Computed values

cesium graphite (space group P6/mmm, No. 191) was studied in r2SCAN meta-GGA, where its electric field gradient Vzz at Cs equals -16.5 ×10²¹ V/m², its η of the EFG at Cs equals 0.00, its modulus of the cesium nuclear quadrupole coupling e²Qq/h equals 1.36 MHz and its maximum cesium nuclear quadrupole resonance (NQR) frequency equals 0.292 MHz. Within r2SCAN+U, ZnMn4F10 (space group R-3m, No. 166) is found to have an electron effective mass m* of 0.57 m_0. Ba5SrLu4O10Te2 (space group I4mm) was studied in r2SCAN meta-GGA, where its cell volume per atom equals 20.1 Å³/atom. a HfRu(100)/HfSi2(010) stack was studied in r2SCAN+rVV10, where its interface separation energy equals 4.90 J/m², its minimum interfacial distance equals 2.32 Å and its contact potential across the interface equals -1.44 eV. A neutral missing Al atom (VAl) in In2AlN3 (space group P63mc, No. 186) (cell size N_atoms = 48) was studied in r2SCAN meta-GGA, where its average outward movement of the atoms coordinating the defect site equals 0.353 Å and its largest displacement of a host atom equals 0.353 Å. Within HISS, the (11-20) surface of CoPt2Ni (space group R-3m, No. 166) (5.3 Å thick film) is found to have a magnetic moment of 1.00 μ_B/atom. Within r2SCAN meta-GGA, V2InC (space group R-3m) is found to have a 450 nm reflectance of 53 %, a 550 nm reflectance of 53 %, a 633 nm reflectance of 53 % and a 650 nm reflectance of 53 %. 4H-SiC covered by a-Sc0.6Ca0.4O1.3 was studied in r2SCAN with hybrid band edges (remark: a learned potential made the glass; this method failed a lab check: barrier for electrons), where its electron barrier from 4H-SiC into Sc0.6Ca0.4O1.3 equals 0.419 eV. BaSnAs2 (space group I-42d, No. 122) was studied in r2SCAN+rVV10, where its DOS-weighted average of E − E_VBM over occupied As 4s states equals -10.76 eV, its per-atom electron population of the occupied As(4p) states equals 4.1 and its DOS-weighted average of E − E_VBM over occupied As 4p states equals -2.58 eV. Rb2CsKAg4S4 (space group C2/m, No. 12) (+2% biaxial strain parallel to (100)) was studied in CHGNet 0.3.0 (machine-learned potential) (remark: without LO-TO splitting), where its highest-frequency Γ mode without LO–TO splitting equals 191 cm-1. Ca3Ni2Ga4 (space group C2/m) was studied in r2SCAN meta-GGA, where its distance between the nearest nickel and gallium atoms equals 2.41 Å and its distance between the nearest calcium and gallium atoms equals 3.05 Å. strontium iron niobate (space group C2/m, No. 12) (uniaxial [010] strain of +2.4%) was studied in r2SCAN meta-GGA (remark: not the ground state), where its magnetic moment equals 0.50 μ_B/atom. A Ca–vacancy defect pair (CaZr–VO) in monoclinic zirconium dioxide was studied in r2SCAN meta-GGA, where its metastable transition level ε(+/0) measured from the VBM equals -0.03 eV. Within r2SCAN meta-GGA, LaMg8Cu4 (space group I4/mmm, No. 139) is found to have an orbital-resolved DOS at EF for La 5d (eV⁻¹ per La atom) of 2.08, an orbital-resolved DOS at EF for La 4f (eV⁻¹ per La atom) of 0.12 and an orbital-resolved DOS at EF for Cu 3d (eV⁻¹ per Cu atom) of 0.10. The (11-1) surface of V5C2 (space group C2/c, No. 15) was studied in r2SCAN meta-GGA, where its surface energy equals 2.96 J/m². ScSeS (space group C2/m, No. 12) (at T = 600 K) was studied in r2SCAN meta-GGA, where its lattice thermal conductivity (κl) along [100] equals 1.1 W/mK, its LTC along the b-axis equals 3.9 W/mK and its lattice thermal conductivity along the c axis equals 4.5 W/mK.